First-principles data

Compound  Space group  System  Functional  Remark  Result  measured
stillwellite-type BaBPO₅  -  at 300 K  DFT-r2SCAN  -  median heat-carrier MFP 9.1 nm; median phonon group velocity (heat-carrying modes) 2.9 km/s; thermal-conductivity-weighted median phonon lifetime 4.3 ps  -
barium gallium selenide Ba₅Ga₄Se₁₀  Fmm2  -  r²SCAN+rVV10  -  C44 28.2 GPa; C55 19.1 GPa; C66 30.0 GPa  -
potassium iron sulfide KFe₂S₂  I4/mmm  -  DFT-r2SCAN  -  in-plane (ab) electron effective mass 3.6 m0; effective electron mass in the c direction 5.8 m0  -
LiRbNa2S2  P4mm  -  DFT-PBEsol  -  lowest zone-center optical phonon frequency (negative if imaginary) -103.2 1/cm; mean high-frequency relative permittivity 3.902; direction-averaged n(0) 1.975; birefringence (ne − no) -0.061  -
ferroelectric perovskite CdTiO₃  Pna2₁  -  DFT-r2SCAN  -  formation enthalpy -2.52 eV per atom  CdTiO3 (phase not stated): formation enthalpy -1231.8 kJ/mol, or -2.5535 eV/atom (298 K)
lutetium niobium germanide LuNbGe₄  Amm2  on the lattice of LuHfGe4  DFT-r2SCAN  -  lowest zone-center optical phonon frequency (negative if imaginary) 76.99 1/cm  -
potassium sodium niobium oxide K₂NaNbO₄  I4̄  -  r²SCAN shifted to the HSE06 gap  -  refractive index perpendicular to the c axis at 589 nm 1.72; refractive index along the c axis at 589 nm 1.70  -
U2IrZn3  Cmcm  -  DFT-r2SCAN  the magnetic order is undecided  maximum local moment m_max 2.42 μB; net magnetization 0.15 T; abs(P(EF)) 20 %; energy by which FM order is favored over the best competing order -38 meV per magnetic atom  -
intermetallic IrPd₂Al₂Pb  P4/nmm  -  DFT-r2SCAN  -  formation enthalpy -0.72 eV per atom  -
glassy In0.1429Ga0.1429Zn0.1429O0.5714  -  N_i  DFT-HSE06  this method missed its lab check; a learned potential made the glass; only 2 of 6 sites gave a value  spread (1σ) across sites of the vertical defect level above Ev for charge -2 to -3 0.31 eV  -
nickel gallium oxide NiGa₂O₄  P3̄m1  -  rVV10  -  volume 11.4 Å3/atom  -
intermetallic Ti₄Ir₃Zn  Fmmm  -  DFT-r2SCAN  -  Ti-site Vzz 1.14 ×10²¹ V/m²; EFG asymmetry parameter η at the Ti site 0.31; Ti NQCC (absolute value) 6.83 MHz; highest-frequency Ti NQR line 1.45 MHz; Zn-site Vzz -2.16 ×10²¹ V/m²; EFG asymmetry parameter η at the Zn site 0.67  -
strontium calcium antimonide Sr₂Ca₃Sb₃  P6₃/mcm  -  r²SCAN+rVV10  -  volume dependence of the magnetic moment, ∂ln m/∂ln V -0.10; bulk modulus −V(∂P/∂V) 33.0 GPa  -
Hf₂ON₂  P1  iron on the hafnium site, site 1a at 0.04 0.25 0.78  r²SCAN with HSE06 band edges  further charges may be stable  (+1/0) donor level above the valence band 0.47 eV; (+1/0) donor level below the conduction band 2.69 eV; (0/−1) acceptor level above the valence band 1.10 eV; (0/−1) acceptor level below the conduction band 2.06 eV; (−1/−2) double acceptor level above the valence band 1.87 eV; (−1/−2) double acceptor level below the conduction band 1.29 eV  -
cadmium tin fluoride CdSnF₆  R3̄  -  DFT-r2SCAN  -  average Bader volume of Cd 14.3 Å^3; average Bader volume of Sn 9.2 Å^3; average Bader volume of F 15.9 Å^3  -
lanthanum gold aluminum germanide La₂Au₄Al₃Ge  P4̄m2  -  DFT-r2SCAN  -  density of electronic states at εF 0.51 per eV per atom  -
sodium lithium cadmium oxide NaLiCdO₂  C2/m  -  evGW0@r²SCAN  -  computed Eg 2.78 eV  -
cobalt protactinium oxide Co₂PaO₄  Imma  -  r²SCAN+U shifted to the HSE06 gap  -  computed excess of the optical onset over the energy gap 0.10 eV; optical absorption edge at 10 μm⁻¹ (direct transitions only) 1.83 eV; direct-transition absorption coefficient α(589 nm) 29 per μm; theoretical maximum power conversion efficiency of a 0.5 μm thick solar cell from direct absorption 29.0 %  -
magnesium gold tin sulfide MgAu₂SnS₄  P4̄2m  -  DFT-r2SCAN  -  crystallographic density Dx 5.905 g/cm³; nearest-neighbor distance averaged over all atoms 2.457 Å; cell parameter a 5.716 Å; c lattice constant 5.725 Å; ⟨dNN⟩ (Au site, 4-fold coordination) 2.502 Å  -
yttrium aluminum germanide Y₅Al₂Ge  I4/mcm  -  DFT-r2SCAN  -  volume 26.1 Å3/atom  -
(100) intermetallic SrCa₃Cu surface  P2₁/m  Sr-terminated, with Ca beneath  DFT-r2SCAN  -  specific surface energy 0.45 J/m²  -
CaAsS₃  P2₁/c  -  DFT-r2SCAN  -  valence-band hole effective mass at an angle of 4° to the reciprocal axis c* 1.2 m0; hole eff. mass (4° from a) 5.3 m0; effective mass of holes in the b direction 7.5 m0  -
ordered SiSe₀.₅S₁.₅  Cm  S and Se on each other's sites, charge: 0  r²SCAN+rVV10  -  ΔE for site exchange of a nearby atom pair -0.01 eV  -
tetragonal Zn₂TiO₄  -  electrons  HSE06 + SOC  -  600 K Seebeck coefficient when doped to 1e+18 carriers per cubic centimeter -658 μV/K; 600 K Seebeck coefficient when doped to 1e+19 carriers per cubic centimeter -460 μV/K; 600 K Seebeck coefficient when doped to 1e+20 carriers per cubic centimeter -266 μV/K; 600 K Seebeck coefficient when doped to 1e+21 carriers per cubic centimeter -102 μV/K  -
iron cobalt boride Fe₄CoB₃  Fmm2  -  r²SCAN+DMFT at 600 K with a fixed double counting, paramagnetic  -  energy gap from paramagnetic DMFT 0.0 eV  -
MgScInCl6  P-31c  -  r²SCAN+rVV10  -  n-type DOS effective mass 6.8 m0; effective density of states in the conduction band at 300 K 4.4e+20 cm⁻³; splitting between the lowest and second-lowest conduction bands 0.00 eV; hole eff. mass 0.85 m0; valence-band density-of-states effective mass 0.84 m0; valence-band effective DOS at 300 K 1.9e+19 cm⁻³  -
alpha-Eu₂GeS₄  -  -  r²SCAN and HSE06  -  static relative permittivity 11.2  -
barium tin oxide Ba₃SnO  Imma  -  r²SCAN+rVV10  -  formation enthalpy -1.68 eV per atom  -
yttrium cobalt chromium oxide Y₄CoCr₃O₁₂  P1̄  -  r²SCAN+U  -  bulk modulus 205 GPa  -
Ca3Ga3Si2  Cmcm  (010) surface  DFT-r2SCAN  -  specific surface energy 0.55 J/m²  -
C₁₃H₁₁ClN₂O₇  P1̄  -  r²SCAN+rVV10  -  formation enthalpy -0.12 eV per atom  -
lanthanum tin oxide La₃SnO₃  C2/m  -  DFT-r2SCAN  has imaginary modes; without LO-TO splitting  ω_max(Γ) 460 1/cm  -